Calculated properties

orthorhombic KEr$_2$Cu$_3$Se$_5$ (Cmcm, no. 63) was studied in r2SCAN, where its V$_{zz}$ at the K nucleus equals 0.99 ×10²¹ V/m², its asymmetry parameter η of the K EFG tensor equals 0.72, its absolute value of the nuclear quadrupole coupling constant of potassium equals 1.45 MHz and its highest ν$_{NQR}$(K) equals 0.784 MHz.

Within r2SCAN, tetragonal Y$_2$AgIn (P4/mmm, no. 123) is found to have a V$_{zz}$ at the Y nucleus of -0.47 ×10²¹ V/m², an asymmetry parameter η of the Y EFG tensor of 0.00, a V$_{zz}$ at the Ag nucleus of 3.46 ×10²¹ V/m², an asymmetry parameter η of the Ag EFG tensor of 0.00, a V$_{zz}$ at the In nucleus of -8.67 ×10²¹ V/m² and an asymmetry parameter η of the In EFG tensor of 0.00.

La2YScS4 (P2/m) was studied in r2SCAN, where its V$_{zz}$ at the Y nucleus equals 0.78 ×10²¹ V/m², its asymmetry parameter η of the Y EFG tensor equals 0.80, its V$_{zz}$ at the Sc nucleus equals -0.19 ×10²¹ V/m², its asymmetry parameter η of the Sc EFG tensor equals 0.53, its absolute value of the nuclear quadrupole coupling constant of scandium equals 0.993 MHz and its highest ν$_{NQR}$(Sc) equals 0.206 MHz.

Within r²SCAN+rVV10, monoclinic AgPSe$_3$ (P2$_1$/c, no. 14) is found to have a V$_{zz}$ at the Ag nucleus of 1.66 ×10²¹ V/m², an asymmetry parameter η of the Ag EFG tensor of 0.92, a V$_{zz}$ at the P nucleus of 1.42 ×10²¹ V/m² and an asymmetry parameter η of the P EFG tensor of 0.48.

Within r²SCAN+U, triclinic Mn$_4$O$_7$F (P1, no. 1) is found to have a V$_{zz}$ at the F nucleus of 10.5 ×10²¹ V/m² and an asymmetry parameter η of the F EFG tensor of 0.90.

Within r2SCAN, orthorhombic CaAg$_2$F$_5$ (Pbcn, no. 60) is found to have a V$_{zz}$ at the Ag nucleus of 6.46 ×10²¹ V/m², an asymmetry parameter η of the Ag EFG tensor of 0.72, a V$_{zz}$ at the Ca nucleus of 1.70 ×10²¹ V/m², an asymmetry parameter η of the Ca EFG tensor of 0.51, an absolute value of the nuclear quadrupole coupling constant of calcium of 1.68 MHz and a highest ν$_{NQR}$(Ca) of 0.350 MHz.

Within r2SCAN, orthorhombic MgTiZn$_4$ (Pmmm, no. 47) is found to have a V$_{zz}$ at the Mg nucleus of -0.72 ×10²¹ V/m², an asymmetry parameter η of the Mg EFG tensor of 0.78, an absolute value of the nuclear quadrupole coupling constant of magnesium of 3.47 MHz, a highest ν$_{NQR}$(Mg) of 0.953 MHz, a V$_{zz}$ at the Ti nucleus of -4.09 ×10²¹ V/m² and an asymmetry parameter η of the Ti EFG tensor of 0.02.

Zr2Ni2AlBi (I-42d) was studied in r2SCAN, where its V$_{zz}$ at the Zr nucleus equals -3.95 ×10²¹ V/m², its asymmetry parameter η of the Zr EFG tensor equals 0.96, its absolute value of the nuclear quadrupole coupling constant of zirconium equals 16.8 MHz, its highest ν$_{NQR}$(Zr) equals 4.47 MHz, its V$_{zz}$ at the Ni nucleus equals -4.87 ×10²¹ V/m² and its asymmetry parameter η of the Ni EFG tensor equals 0.92.